Computed values

1. cubic CoPtZnAl (space group F-43m, cubic): r2SCAN bare conduction-electron plasma energy E_p 4.30 eV, first (lowest) plasmon energy 19.66 eV, −Re(ε)/Im(ε) at a wavelength of 633 nm 0.46, solar absorptivity of the opaque material 38 %, visible light transmittance of a 10 nm film 23 %, average imaginary part of the interband relative permittivity (800–2500 nm) 35
2. hexagonal NbNiGa (space group P-6m2, hexagonal): r2SCAN bare conduction-electron plasma energy E_p 2.85 eV, lowest principal unscreened plasma frequency 2.16 eV, first (lowest) plasmon energy 18.97 eV, solar absorptivity of the opaque material 43 %, visible light transmittance of a 10 nm film 16 %, spectral width of the hyperbolic regime 0.00 eV
3. Sr2Pd3Sb3 (space group Immm): r²SCAN+rVV10 bare conduction-electron plasma energy E_p 3.44 eV, lowest principal unscreened plasma frequency 2.91 eV, first (lowest) plasmon energy 12.77 eV, solar absorptivity of the opaque material 53 %, visible light transmittance of a 10 nm film 41 %, spectral width of the hyperbolic regime 0.00 eV
4. tetragonal Hf2Co2PdAl5 (space group P4/mbm, tetragonal): r2SCAN bare conduction-electron plasma energy E_p 3.16 eV, first (lowest) plasmon energy 17.09 eV, −Re(ε)/Im(ε) at a wavelength of 633 nm 0.20, solar absorptivity of the opaque material 41 %, visible light transmittance of a 10 nm film 25 %, spectral width of the hyperbolic regime 0.00 eV
5. tetragonal La3AgIn2 (space group P4/mmm, tetragonal): r2SCAN bare conduction-electron plasma energy E_p 3.44 eV, first (lowest) plasmon energy 11.32 eV, −Re(ε)/Im(ε) at a wavelength of 633 nm 0.24, solar absorptivity of the opaque material 40 %, visible light transmittance of a 10 nm film 26 %, spectral width of the hyperbolic regime 0.00 eV
6. tetragonal Mn2WSi (space group P4/mmm, tetragonal): r2SCAN bare conduction-electron plasma energy E_p 3.65 eV, lowest principal unscreened plasma frequency 3.04 eV, solar absorptivity of the opaque material 43 %, visible light transmittance of a 10 nm film 11 %, spectral width of the hyperbolic regime 0.00 eV, average imaginary part of the interband relative permittivity (800–2500 nm) 23
7. orthorhombic LaIr2Al5 (space group Immm, orthorhombic): r2SCAN bare conduction-electron plasma energy E_p 4.82 eV, lowest principal unscreened plasma frequency 3.87 eV, first (lowest) plasmon energy 15.46 eV, −Re(ε)/Im(ε) at a wavelength of 633 nm 0.28, solar absorptivity of the opaque material 40 %, visible light transmittance of a 10 nm film 29 %
8. cubic Ti6Ga2C (space group Fm-3m, cubic): r2SCAN bare conduction-electron plasma energy E_p 2.28 eV, first (lowest) plasmon energy 16.42 eV, solar absorptivity of the opaque material 47 %, visible light transmittance of a 10 nm film 23 %, average imaginary part of the interband relative permittivity (800–2500 nm) 32
9. tetragonal YAg2SnS4 (space group I-4m2, tetragonal): r2SCAN bare conduction-electron plasma energy E_p 3.38 eV, lowest principal unscreened plasma frequency 1.63 eV, first (lowest) plasmon energy 1.34 eV, interband threshold energy E_ib 0.62 eV, spectral width of the transmission window above the plasmon 0.00 eV, solar absorptivity of the opaque material 68 %
10. monoclinic Y4RuAl (space group C2/c, monoclinic): r2SCAN bare conduction-electron plasma energy E_p 2.23 eV, lowest principal unscreened plasma frequency 1.89 eV, first (lowest) plasmon energy 12.33 eV, −Re(ε)/Im(ε) at a wavelength of 633 nm 0.07, solar absorptivity of the opaque material 45 %, visible light transmittance of a 10 nm film 31 %
11. tetragonal Mn2Ni9In (space group P4/mmm, tetragonal): r2SCAN bare conduction-electron plasma energy E_p 5.04 eV, lowest principal unscreened plasma frequency 4.75 eV, first (lowest) plasmon energy 11.19 eV, −Re(ε)/Im(ε) at a wavelength of 633 nm 0.22, solar absorptivity of the opaque material 36 %, visible light transmittance of a 10 nm film 19 %
12. orthorhombic PdPt3Ge2 (space group Pmc21, orthorhombic): r2SCAN bare conduction-electron plasma energy E_p 3.82 eV, lowest principal unscreened plasma frequency 2.81 eV, first (lowest) plasmon energy 17.52 eV, −Re(ε)/Im(ε) at a wavelength of 633 nm 0.01, solar absorptivity of the opaque material 44 %, visible light transmittance of a 10 nm film 22 %
13. rhombohedral SrCa3Zn8 (space group R3m, rhombohedral): r2SCAN bare conduction-electron plasma energy E_p 5.43 eV, first (lowest) plasmon energy 11.37 eV, −Re(ε)/Im(ε) at a wavelength of 633 nm 2.0, solar absorptivity of the opaque material 24 %, visible light transmittance of a 10 nm film 37 %, spectral width of the hyperbolic regime 0.00 eV
14. Cr2P (space group P-62m): r2SCAN bare conduction-electron plasma energy E_p 2.99 eV, lowest principal unscreened plasma frequency 1.71 eV, first (lowest) plasmon energy 20.43 eV, solar absorptivity of the opaque material 50 %, visible light transmittance of a 10 nm film 25 %, spectral width of the hyperbolic regime 0.13 eV
15. trigonal Y2Rh12P7 (space group P-3, trigonal): r2SCAN bare conduction-electron plasma energy E_p 2.34 eV, lowest principal unscreened plasma frequency 1.93 eV, first (lowest) plasmon energy 20.56 eV, solar absorptivity of the opaque material 48 %, visible light transmittance of a 10 nm film 22 %, spectral width of the hyperbolic regime 0.00 eV
16. orthorhombic BaAg5Ga7 (space group Imm2, orthorhombic): r2SCAN bare conduction-electron plasma energy E_p 4.50 eV, lowest principal unscreened plasma frequency 3.99 eV, first (lowest) plasmon energy 11.40 eV, −Re(ε)/Im(ε) at a wavelength of 633 nm 0.58, solar absorptivity of the opaque material 28 %, visible light transmittance of a 10 nm film 17 %
17. hexagonal Ti3Ni2Ga3 (space group P-62m, hexagonal): r2SCAN bare conduction-electron plasma energy E_p 2.93 eV, lowest principal unscreened plasma frequency 2.14 eV, first (lowest) plasmon energy 15.62 eV, solar absorptivity of the opaque material 41 %, visible light transmittance of a 10 nm film 20 %, spectral width of the hyperbolic regime 0.00 eV
18. orthorhombic ScPd2Au (space group Pmmn, orthorhombic): r2SCAN bare conduction-electron plasma energy E_p 4.64 eV, lowest principal unscreened plasma frequency 4.11 eV, first (lowest) plasmon energy 9.73 eV, solar absorptivity of the opaque material 44 %, visible light transmittance of a 10 nm film 27 %, spectral width of the hyperbolic regime 0.00 eV
19. Ba2LaAl2Sb4 (space group C2/m): r²SCAN+rVV10 bare conduction-electron plasma energy E_p 2.37 eV, lowest principal unscreened plasma frequency 1.27 eV, first (lowest) plasmon energy 11.48 eV, solar absorptivity of the opaque material 63 %, visible light transmittance of a 10 nm film 38 %, spectral width of the hyperbolic regime 0.13 eV
20. Ti2TeSe3 (space group Pm): r²SCAN+rVV10 bare conduction-electron plasma energy E_p 1.65 eV, lowest principal unscreened plasma frequency 0.64 eV, first (lowest) plasmon energy 6.79 eV, solar absorptivity of the opaque material 57 %, visible light transmittance of a 10 nm film 50 %, spectral width of the hyperbolic regime 0.00 eV
21. monoclinic Au4Sb2Te3 (space group C2/m, monoclinic): r²SCAN+rVV10 bare conduction-electron plasma energy E_p 5.38 eV, lowest principal unscreened plasma frequency 4.69 eV, first (lowest) plasmon energy 15.38 eV, −Re(ε)/Im(ε) at a wavelength of 633 nm 1.2, solar absorptivity of the opaque material 20 %, visible light transmittance of a 10 nm film 17 %
22. tetragonal TiRuIr2 (space group P4/mmm, tetragonal): r2SCAN bare conduction-electron plasma energy E_p 6.90 eV, first (lowest) plasmon energy 12.39 eV, solar absorptivity of the opaque material 33 %, visible light transmittance of a 10 nm film 10 %, spectral width of the hyperbolic regime 0.00 eV, average imaginary part of the interband relative permittivity (800–2500 nm) 43
23. tetragonal Ir2VGa (space group I4/mmm, tetragonal): r2SCAN bare conduction-electron plasma energy E_p 3.77 eV, lowest principal unscreened plasma frequency 2.65 eV, first (lowest) plasmon energy 14.30 eV, solar absorptivity of the opaque material 43 %, visible light transmittance of a 10 nm film 13 %, spectral width of the hyperbolic regime 0.00 eV
24. orthorhombic La3Mg2Au2Si4 (space group Immm, orthorhombic): r2SCAN bare conduction-electron plasma energy E_p 2.51 eV, lowest principal unscreened plasma frequency 2.07 eV, first (lowest) plasmon energy 13.50 eV, solar absorptivity of the opaque material 50 %, visible light transmittance of a 10 nm film 22 %, spectral width of the hyperbolic regime 0.00 eV
25. triclinic Mn4Al11 (space group P-1, triclinic): r2SCAN bare conduction-electron plasma energy E_p 2.45 eV, lowest principal unscreened plasma frequency 1.89 eV, first (lowest) plasmon energy 17.99 eV, solar absorptivity of the opaque material 47 %, visible light transmittance of a 10 nm film 19 %, spectral width of the hyperbolic regime 0.00 eV
26. monoclinic MgRh6Zn (space group C2/m, monoclinic): r2SCAN bare conduction-electron plasma energy E_p 4.18 eV, lowest principal unscreened plasma frequency 3.24 eV, first (lowest) plasmon energy 22.78 eV, −Re(ε)/Im(ε) at a wavelength of 633 nm 0.35, solar absorptivity of the opaque material 30 %, visible light transmittance of a 10 nm film 12 %
27. Li2Au2GaGe (space group P-6m2): r2SCAN bare conduction-electron plasma energy E_p 7.00 eV, lowest principal unscreened plasma frequency 6.75 eV, first (lowest) plasmon energy 11.13 eV, −Re(ε)/Im(ε) at a wavelength of 633 nm 0.52, solar absorptivity of the opaque material 29 %, visible light transmittance of a 10 nm film 23 %
28. orthorhombic HfNiIr (space group Cmcm, orthorhombic): r2SCAN bare conduction-electron plasma energy E_p 4.36 eV, lowest principal unscreened plasma frequency 4.30 eV, first (lowest) plasmon energy 15.45 eV, solar absorptivity of the opaque material 44 %, visible light transmittance of a 10 nm film 17 %, spectral width of the hyperbolic regime 0.00 eV
29. tetragonal Zr2RhZn (space group P4/mmm, tetragonal): r2SCAN bare conduction-electron plasma energy E_p 4.70 eV, lowest principal unscreened plasma frequency 4.39 eV, first (lowest) plasmon energy 14.07 eV, −Re(ε)/Im(ε) at a wavelength of 633 nm 0.30, solar absorptivity of the opaque material 42 %, visible light transmittance of a 10 nm film 28 %
30. orthorhombic Ca3Rh2Ga9 (space group Immm, orthorhombic): r2SCAN bare conduction-electron plasma energy E_p 3.55 eV, lowest principal unscreened plasma frequency 2.74 eV, first (lowest) plasmon energy 14.34 eV, −Re(ε)/Im(ε) at a wavelength of 633 nm 0.05, solar absorptivity of the opaque material 42 %, visible light transmittance of a 10 nm film 21 %
31. cubic Sc3ZnC (space group Pm-3m, cubic): r2SCAN bare conduction-electron plasma energy E_p 2.38 eV, first (lowest) plasmon energy 13.77 eV, solar absorptivity of the opaque material 55 %, visible light transmittance of a 10 nm film 21 %, average imaginary part of the interband relative permittivity (800–2500 nm) 13
32. monoclinic PtAg2Ga8 (space group C2/m, monoclinic): r2SCAN bare conduction-electron plasma energy E_p 5.31 eV, lowest principal unscreened plasma frequency 4.59 eV, first (lowest) plasmon energy 13.98 eV, −Re(ε)/Im(ε) at a wavelength of 633 nm 0.39, solar absorptivity of the opaque material 28 %, visible light transmittance of a 10 nm film 12 %